Simulation summary

| formula | symmetry | functional | result |
|---|---|---|---|
| Eu5 O12 Re2 | C2/m | r2SCAN meta-GGA | site moments (Re) 0.29 μB |
| Ni9 Sc2 Y1 | R$\bar{3}$m | r2SCAN meta-GGA | site moments (Y) -0.05 μB; site moments (Sc) -0.08 μB |
| Fe1 Ge2 Ni9 | P4/mmm | r2SCAN meta-GGA | site moments (Fe) 3.24 μB |
| Bi1 Cu1 Rh2 | Fm$\bar{3}$m | r2SCAN meta-GGA | site moments (Rh) 0.08 μB |
| Np4 Pu1 S10 | I4/m | r2SCAN meta-GGA | site moments (Np) 2.95 μB; site moments (Pu) 4.16 μB |
| Rh1 Si1 Y1 | P4/nmm | r2SCAN meta-GGA | site moments (Y) 0.10 μB |
| Ba4 O12 Pu3 Sr1 | Im$\bar{3}$m | r2SCAN meta-GGA | site moments (Pu) 2.91 μB |
| Cu1 Fe1 Ni1 | Imm2 | r2SCAN meta-GGA | site moments (Fe) 3.04 μB; site moments (Ni) 0.68 μB; site moments (Cu) 0.07 μB |
| Sr2Ca6Au | Fm-3m | r2SCAN meta-GGA | site moments (Sr) 0.07 μB |
| Co2 H6 Pa1 V1 | R$\bar{3}$m | r2SCAN meta-GGA | site moments (Pa) 0.24 μB; site moments (V) 0.84 μB; site moments (Co) 1.19 μB |
| Ni6Pt12Cu | R-3 | r2SCAN meta-GGA | site moments (Ni) 1.00 μB |
| F6 Hg3 O2 Pu1 | Cmmm | r2SCAN+rVV10 | site moments (Pu) 3.50 μB |
| Al3 Hf2 Rh1 | P6$_3$/mmc | r2SCAN meta-GGA | site moments (Hf) 0.37 μB; site moments (Rh) 0.16 μB |
| F4 O2 Pu1 Tl2 | C2/m | r2SCAN meta-GGA | site moments (Pu) 1.66 μB; site moments (O) -0.10 μB |
| quadruple perovskite CaPd$_3$V$_4$O$_{12}$ | - | r2SCAN meta-GGA | site moments (Pd) 0.06 μB; site moments (V) 0.88 μB; site moments (O) -0.06 μB |